Computed values

Compound	Space group	Theory	Theoretical energy band gap [eV]
lanthanum yttrium oxide	P21/m, #11	HSE06 hybrid DFT	4.2